DFT results

K4Sb3 (space group Cmcm)
functional: r2SCAN+rVV10
absorption of a small sphere in water (400 to 700 nm): 9.5 μm²/μm³
absorption of a small sphere in water (700 to 1350 nm): 3.9 μm²/μm³

Sr2InN (space group Cmcm)
functional: r2SCAN+rVV10
absorption of a small sphere in water (400 to 700 nm): 22 μm²/μm³
absorption of a small sphere in water (700 to 1350 nm): 7.8 μm²/μm³

Ca4Pd2N (space group I4/mmm)
functional: DFT (r2SCAN)
absorption of a small sphere in water (400 to 700 nm): 20 μm²/μm³
absorption of a small sphere in water (700 to 1350 nm): 4.6 μm²/μm³

Au5Mg (space group C2/m)
functional: DFT (r2SCAN)
absorption of a small sphere in water (400 to 700 nm): 28 μm²/μm³
absorption of a small sphere in water (700 to 1350 nm): 1.8 μm²/μm³